Calculations on C6Cd2N6Ru (space group P-31m) with r2SCAN yield an Eg (r2SCAN, no SOC) of 3.17 eV.
With r2SCAN, we obtain for La2Pd4Al3Sn (space group P-4m2) a DOS at the Fermi level of 0.60 per eV per atom.
With r²SCAN+rVV10, we obtain for Bi2MnSe4 (space group C2/m) a Pugh's ductility index (B/G) of 2.17, a longitudinal acoustic velocity of 2.92 km s⁻¹, a transverse sound velocity of 1.56 km s⁻¹, an average speed of sound of 1.74 km s⁻¹, a θ_Debye of 174 K and a minimal lattice thermal conductivity (k_min) of 0.38 W/m·K.
Calculations on CoIrNi2Rh (space group P2_1/m) with r²SCAN + SOC yield a μ_orb of Co (spins ∥ b) of 0.079 μB.
With r2SCAN, we obtain for FeNb2PdSn2 (space group I-42d) a Kurtz–Perry effective second-harmonic generation coefficient dKP of 192 pm/V, a maximum SHG coefficient d for parallel pump and harmonic polarizations of 263 pm/V and a Miller's ratio of 0.015 pm/V.
With r²SCAN+rVV10, we obtain for BeBiNb (space group Cmcm) a size of the Be NMR quadrupolar coupling CQ of 0.347 MHz, a highest Be NQR frequency of 0.176 MHz, a zz component of the Bi electric-field-gradient tensor in its principal axis system of -28.5 ×10²¹ V/m², an EFG asymmetry (Bi) of 0.28, a size of the Bi NMR quadrupolar coupling CQ of 291 MHz and a highest Bi NQR frequency of 48.1 MHz.
Calculations on Cl8Ga2Mn (space group Pc) with r²SCAN+U+rVV10 yield an in-plane mh* of 11 m_0, a mh* (DOS) of 6.9 m_0, a valence-band effective DOS at 300 K of 4.5e+20 per cm³, an energy offset ΔE to the next same-spin valence band of 0.00 eV and an energy spacing ΔE between the α- and β-spin valence-band tops of 0.36 eV.
Calculations on amorphous 75SiO2–25Y2O3 (mol%) with r²SCAN+rVV10 (remark: a learned potential made the glass; this method failed its lab check; its conductivities tend to be low) yield a kAF (T = 100 K) of 0.396 W/m·K, a kAF (T = 150 K) of 0.530 W/m·K, a kAF (T = 200 K) of 0.619 W/m·K, a kAF (T = 250 K) of 0.683 W/m·K, a kAF (T = 400 K) of 0.794 W/m·K and a kAF (T = 500 K) of 0.833 W/m·K.
Calculations on As4Ca3Cu2Mg2 (space group P-3m1) (at 600 K) with r2SCAN yield an a-axis κph within one 100 nm crystallite of 2.0 W/m·K, an intragranular κ_lat along the b axis (grain size 100 nm) of 2.0 W/m·K and an intragranular κ_lat along the c axis (grain size 100 nm) of 0.98 W/m·K.
With r2SCAN, we obtain for CoMn (space group Pm-3m) a R at λ = 450 nm of 55 %, a R at λ = 550 nm of 47 %, a R at λ = 633 nm of 42 % and a R at λ = 650 nm of 42 %.
With r²SCAN + SOC, we obtain for Ba2ZrTaS6 (space group P21/c) (remark: The undoped crystal's own electrons and holes change the coefficient by 10 μV/K or more up to 10²¹ per cm³ at 300 K, up to 10²¹ at 600 K and up to 10²¹ at 900 K, and the second set's often at heavier doping and lower temperature too. Those values, of which some even have their sign reversed, hang on the overlap, and on giving electrons and holes the same relaxation time. r2SCAN can close a real gap. HSE06 gives these bands no gap) an intrinsic Seebeck coefficient along the direction of highest electrical conductivity at 300 K of -10 μV K⁻¹, an intrinsic Seebeck coefficient along the direction of highest electrical conductivity at 600 K of -19 μV K⁻¹, an intrinsic Seebeck coefficient along the direction of highest electrical conductivity at 900 K of -28 μV K⁻¹, an undoped Seebeck coefficient along the second-best conducting direction at 300 K of -11 μV K⁻¹, an undoped Seebeck coefficient along the second-best conducting direction at 600 K of -21 μV K⁻¹ and an undoped Seebeck coefficient along the second-best conducting direction at 900 K of -30 μV K⁻¹.
With r2SCAN, we obtain for SrThS3 (space group Pnma) an Eg (r2SCAN, no SOC) of 2.39 eV.
Calculations on B2H6MgO7 (space group P4_2/n) with r2SCAN yield a bulk modulus K of 57 GPa.
With r2SCAN, we obtain for F6Fr2GdK (space group P-1) an E_hull of 0.0 meV/atom, a crystallographic density Dx of 5.72 g/cm³ and a ΔEf with SOC of -3.518 eV per atom.
With r²SCAN+rVV10, we obtain for the Pd(111)/HfGeO4(112) interface an interfacial separation of 1.75 Å.
With PET-MAD-S 1.6 (machine-learned potential), we obtain for NbTa2W2 (space group C2/m) a mean atomic volume of 17 Å^3/atom.
With r2SCAN, we obtain for Ca3In (space group P63/mmc) an E_hull of 64 meV/atom, a cohesive energy of 2.49 eV per atom and a crystallographic density Dx of 2.97 g/cm³.
With r2SCAN, we obtain for NaSr3Mg8 (space group R3m) an Im ε_inter at ħω = 0.5 eV of 77, an Im ε_inter at ħω = 0.75 eV of 52, an Im ε_inter at ħω = 1 eV of 33, an Im ε_inter at ħω = 1.25 eV of 24, an Im ε_inter at ħω = 1.5 eV of 16 and an Im ε_inter at ħω = 2 eV of 7.1.
With r2SCAN, we obtain for Cu3Pd4Sn (space group P4/mmm) a shortest Pd–Cu distance of 2.62 Å and a shortest Pd–Sn distance of 2.67 Å.
With r2SCAN, we obtain for Ca9F14O2 (space group P-3) (at 300 K) a lattice thermal conductivity along the a axis of 2.7 W/m·K, a lattice thermal conductivity along the b axis of 2.7 W/m·K and a κL along c of 2.8 W/m·K.
With GAM, we obtain for the (110) surface plane of O4SnV (space group I4_1md) (6.9 Å film) (remark: doubtful: it includes the strain energy of another functional's geometry) a surface energy per unit area of 0.6 J/m2.
With r²SCAN+rVV10 with HSE06 band edges, we obtain for the silver vacancy (V_Ag) in AgAlSe4Si (space group I-4) (remark: further charges may be stable) a number of unpaired electrons per defect of charge 0 of 1 and a number of unpaired electrons per defect of charge -1 of 0.00.
With r²SCAN+rVV10, we obtain for the (101) surface of alacranite (As8S9) (space group P2/c) a surface energy per unit area of 0.2 J/m2.
With HSE06, we obtain for Au4CoRu4 (space group I4/mmm) (-3.6% biaxial strain in the (100) plane) an average DOS within approximately ±0.2 eV of the Fermi level of 0.483 states/eV per atom, an electron spin polarization in an energy window around EF of 5.54 % and a largest local magnetic moment (spin contribution) of 2.517 μB.
With r2SCAN, we obtain for BaIn3Y2 (space group P4/mmm) an elastic constant C11 of 57.1 GPa, an elastic constant C12 of 41.5 GPa, an elastic constant C13 of 36.0 GPa, an elastic constant C33 of 70.5 GPa, an elastic constant C44 of 36.1 GPa and an elastic constant C66 of 42.2 GPa.
With r²SCAN+rVV10, we obtain for PtSe6V2 (space group C2/m) a crystallographic density Dx of 7.01 g/cm³, a decomposition energy (negative if stable) of 89 meV/atom, a cohesive energy of 4.21 eV per atom and an electronic density of states at the Fermi level N(EF) of 0.21 per eV per atom.
With r²SCAN+rVV10, we obtain for HgMgTe4Zn2 (space group I-42m) a net magnetization of 0.0 μ_B/atom.
With TM, we obtain for GeMg3S4 (space group I-42m) a heat of formation of -1.0 eV per atom.
Calculations on BaCo2(PO4)2 (space group R-3) (at 300 K) with r²SCAN+U yield a median phonon group velocity (heat-carrying modes, κ_max direction) of 2.2 km s⁻¹ and a τ_median of heat carriers along the axis of largest κ of 6.1 ps.
With PBEsol, we obtain for Bi4Mg5Sr (space group P-3m1) a heat of formation of -0.4 eV per atom.
With r2SCAN, we obtain for the neutral europium vacancy (V_Eu) in EuPt2Si2 (space group P4/nmm) (Eu-rich) an energy of formation of 4.1 eV.
With r²SCAN+rVV10, we obtain for PbIBr (space group Pnma) a constant-volume specific heat capacity at 298 K of 0.178 kJ/(kg K).